Simulation summary

Formula	Space group	Method	Result
NiMn2MgP2	P-4m2, #115	r2SCAN	unit-cell volume 91.50 Å³; number of formula units Z 1; volume per atom 15.25 Å³
rocksalt potassium hydride	-	PBE+D3	unit-cell volume (8 atoms) 174.2 Å³
TiBa4O6	I4/mmm, #139	r2SCAN	unit-cell volume (Z = 2) 385.9 Å³
IrLa3S2	I4/mmm, #139	r2SCAN+rVV10	unit-cell volume (12 atoms) 311.0 Å³; volume per atom 25.92 Å³
ScAl3N4	Cm	PET-OMAD-S (machine-learned potential)	unit-cell volume 181.4 Å³; number of atoms in the cell 16
Nb10C7	C2/m, #12	r2SCAN	unit-cell volume (34 atoms) 442.3 Å³
LaFBrI	R3m	SevenNet-l3i5+D3(BJ) (machine-learned potential)	unit-cell volume (hexagonal axes, 12 atoms) 343.8 Å³
Cu2ReCl6	R-3	r2SCAN+rVV10	unit-cell volume (hexagonal axes) 570.2 Å³; number of formula units Z 3
RuMnCsO6	P-31m, #162	r2SCAN	unit-cell volume (Z = 2) 294.3 Å³
AgW	Cmmm, #65	r2SCAN	unit-cell volume 66.00 Å³; number of atoms in the cell 4
Pb4CdSnSe6	P-3m1	PBEsol	unit-cell volume (12 atoms) 323.6 Å³
Mn3PO7	R3m	PBEsol	unit-cell volume (hexagonal axes) 377.9 Å³; number of atoms in the cell 33
CrRu5	P1	PBEsol	unit-cell volume 78.11 Å³; number of formula units Z 1
BiThPo	P4/nmm, #129	r2SCAN+rVV10	unit-cell volume (Z = 2) 195.1 Å³; volume per atom 32.51 Å³
Mo4CdS8	P63/mmc, #194	r2SCAN	unit-cell volume (Z = 2) 629.5 Å³
SrCaTi2O6	P4/mmm	PBE	unit-cell volume 119.6 Å³; number of formula units Z 1